Simulation summary

With DFT-PBE, we obtain for Mo₃Ag in Pm3̄m, #221 a volume of the unit cell (4 atoms) of 64.41 Å³ and a volume per atom of 16.10 Å³.
Calculations on CoRu₇ in Fm3̄m, #225 with DFT-r2SCAN yield a volume of the unit cell (32 atoms) of 421.4 Å³.
Calculations on BaMgGeO₄ in P6₃, #173 with DFT-r2SCAN yield a volume of the unit cell (Z = 6) of 669.1 Å³ and a volume per atom of 15.93 Å³.
With r2SCANh, we obtain for CsGeBi in C222₁, #20 a volume of the unit cell of 975.4 Å³ and a number of formula units Z of 8.
Calculations on C₂H₁₀BN in P2₁/c, #14 with r2SCAN+D3(BJ) yield a volume of the unit cell (56 atoms) of 455.5 Å³.
Calculations on LuRu₃B₂ in P6/mmm, #191 with DFT-r2SCAN yield a volume of the unit cell of 77.04 Å³ and a number of atoms in the cell of 6.
With DFT-r2SCAN, we obtain for SnSi2 in P3m1 a volume of the unit cell (6 atoms) of 148.3 Å³.
Calculations on Ca₂CoPt₃ in C2/m, #12 with PET-OMat-S (machine-learned potential) yield a volume of the unit cell (12 atoms) of 215.7 Å³.
With DFT-PBE, we obtain for LiVS2 in P-3m1 (remark: not the ground state) a volume of the unit cell (Z = 1) of 63.76 Å³.
Calculations on Hg₂Zn₃S₄Se in Imm2, #44 with Stillinger-Weber (force field) yield a volume of the unit cell of 448.0 Å³ and a number of atoms in the cell of 20.
With DFT-r2SCAN, we obtain for Mg3NiAl3Si2 in P-62m a volume of the unit cell (Z = 1) of 147.8 Å³.
Calculations on InPaO₃ in Pm3̄m, #221 with DFT-HSE06 yield a volume of the unit cell of 83.00 Å³, a number of formula units Z of 1 and a volume per atom of 16.60 Å³.
With AM05, we obtain for AgZr in P3̄m1, #164 a volume of the unit cell of 77.47 Å³, a number of atoms in the cell of 4 and a volume per atom of 19.37 Å³.
Calculations on Mo₃S₅Te in Cm, #8 with rVV10 yield a volume of the unit cell (18 atoms) of 360.2 Å³ and a volume per atom of 20.01 Å³.
With DFT-PBEsol, we obtain for Sc₂Ni₂S₇ in Fd3̄m, #227 a volume of the unit cell (88 atoms) of 1487 Å³.
Calculations on H₆O₂ICl in R3m, #160 with r2SCAN+rVV10 yield a volume of the unit cell (hexagonal axes, Z = 3) of 397.9 Å³ and a volume per atom of 13.26 Å³.
With DFT-r2SCAN, we obtain for MnOs3 in P63/mmc a volume of the unit cell of 108.9 Å³ and a number of formula units Z of 2.
Calculations on In2W3O12 in Pbcn with r2SCAN+D3(BJ)-ATM yield a volume of the unit cell of 1253 Å³ and a number of atoms in the cell of 68.
Calculations on ZnIn₂SnP₄ in I4̄2m, #121 with DFT-r2SCAN yield a volume of the unit cell (16 atoms) of 386.6 Å³ and a volume per atom of 24.16 Å³.
With r2SCAN+U, we obtain for Cu₂Ti₃V(PO₄)₆ in P1, #1 a volume of the unit cell (36 atoms) of 445.0 Å³ and a volume per atom of 12.36 Å³.
With DFT-PBEsol, we obtain for BeCN₂ in I4̄m2, #119 a volume of the unit cell of 75.31 Å³ and a number of atoms in the cell of 8.
Calculations on Pd₄Se₄Te₃S in P1, #1 with PET-OMAD-S (machine-learned potential) yield a volume of the unit cell (12 atoms) of 249.6 Å³.
Calculations on ScRu2P2 in I4/mmm with DFT-HSE06 yield a volume of the unit cell (10 atoms) of 144.9 Å³.
With PBEsol+U, we obtain for ideal β-cristobalite GeO₂ in Fd3̄m, #227 a volume of the unit cell (Z = 8) of 502.3 Å³ and a volume per atom of 20.93 Å³.
Calculations on Cs2InGaSe4 in C2 with DFT (LDA) yield a volume of the unit cell of 528.3 Å³ and a number of atoms in the cell of 16.
With DFT-r2SCAN, we obtain for Pr6Dy9H4O15F11 in Cm a volume of the unit cell (Z = 2) of 1243 Å³.
With DFT-r2SCAN, we obtain for Nb₂Pd₆Pt in C2/m, #12 a volume of the unit cell of 277.4 Å³ and a number of atoms in the cell of 18.
Calculations on Y₂Rh₅P₂ in P4/mmm, #123 with DFT-r2SCAN yield a volume of the unit cell of 144.3 Å³ and a number of atoms in the cell of 9.
Calculations on NdAlO₃ in R3̄c, #167 with BLYP yield a volume of the unit cell (hexagonal axes, 30 atoms) of 336.0 Å³.
With DFT-r2SCAN, we obtain for cubic RbBH₄ in F4̄3m, #216 a volume of the unit cell (24 atoms) of 333.4 Å³ and a volume per atom of 13.89 Å³.
With r2SCAN+rVV10, we obtain for SrCaPu₂Te₄ in P2/m, #10 a volume of the unit cell (8 atoms) of 265.1 Å³.
With PET-OMat-S+D3(BJ) (machine-learned potential), we obtain for Sc2InAlN4 in R-3m a volume of the unit cell (hexagonal axes) of 260.2 Å³, a number of formula units Z of 3 and a volume per atom of 10.84 Å³.